Computed values

Y3CuSiSe7 in P63 | r²SCAN | root mean square atomic displacement (Se, ∥ c, 298 K): 0.097 angstrom | square root of the mean-square displacement (MSD) of Se along an axis normal to c at 298 K: 0.090 angstrom
Sr2Fe2OS2F2 in I4/mmm | r²SCAN | root mean square atomic displacement (S, ∥ c, 298 K): 0.087 angstrom | square root of the mean-square displacement (MSD) of S along an axis normal to c at 298 K: 0.093 angstrom | root mean square atomic displacement (F, ∥ c, 298 K): 0.104 angstrom | square root of the mean-square displacement (MSD) of F along an axis normal to c at 298 K: 0.094 angstrom